When CrFe2Zn (space group Cmm2) is calculated with r2SCAN meta-GGA, the real part of the dielectric function at 633 nm is -2.0 and the optical dielectric constant (imaginary part, 633 nm) is 26. When AgSn5 (space group Cmmm) is calculated with r2SCAN meta-GGA, the real part of the dielectric function at 633 nm is -35 and the optical dielectric constant (imaginary part, 633 nm) is 28.